Computed values

BiZnCa$_2$As (P2$_1$/m) / r2SCAN+rVV10 shifted to the HSE06 gap / computed offset of the absorption onset above the band gap 0.17 eV / E$_{onset}$ (direct absorption, α = 10/μm) 1.78 eV / α$_{dir}$(589 nm) 26 per μm / η$_{max}$ of an ideal 0.5 μm thick solar cell (direct transitions only) 20.7 %
ZnRhTb (Pnma) / r2SCAN / stiffness coefficient c$_{11}$ 154 GPa / stiffness coefficient c$_{12}$ 93.4 GPa / stiffness coefficient c$_{13}$ 73.9 GPa / stiffness coefficient c$_{22}$ 134 GPa / stiffness coefficient c$_{23}$ 104 GPa / stiffness coefficient c$_{33}$ 164 GPa
zircon-type hafnium silicate / r2SCAN / 1D RMS atomic displacement (O, 0 K) 5.2 pm / 1D RMS atomic displacement (O, 300 K) 7.0 pm / 1D RMS atomic displacement (Si, 0 K) 3.7 pm / 1D RMS atomic displacement (Si, 300 K) 5.2 pm / 1D RMS atomic displacement (Hf, 0 K) 2.6 pm / 1D RMS atomic displacement (Hf, 300 K) 4.9 pm
Y4PtAg3 (P4/mmm) / r2SCAN / theoretical density 7.85 g/cm3 / decomposition energy (negative if stable) 19 meV atom⁻¹ / cohesive energy of the solid 4.42 eV/atom / Fermi-level density of states 0.62 per eV per atom
amorphous (Al$_2$O$_3$)$_{0.393}$(SiO$_2$)$_{0.571}$(B$_2$O$_3$)$_{0.036}$ / r2SCAN+rVV10 (remark: a learned potential made the glass) / Cahill–Pohl κ$_{min}$ at 300 K 1.2 W m-1 K-1 / glass-limit thermal conductivity from Cahill's formula for T ≫ Θ$_D$ 1.5 W m-1 K-1 / P-wave velocity V$_P$ 6.45 km/s / shear-wave velocity V$_S$ 3.83 km/s
TlCu3Se2 (C2/m), +3% biaxial strain in the (001) plane, other dimensions held / r2SCAN50 / computed E$_{gap}$ 3.42 eV
ordered CuIn$_{0.5}$Al$_{0.5}$Se$_2$ (I$\bar{4}$) / r2SCAN+rVV10 / bulk elastic modulus 69 GPa
SnPuRb$_2$Te$_4$ (P2/m) / r2SCAN+rVV10 / average Bader volume of Rb 30.3 Å³ / average Bader volume of Pu 23.2 Å³ / average Bader volume of Sn 24.6 Å³ / average Bader volume of Te 48.4 Å³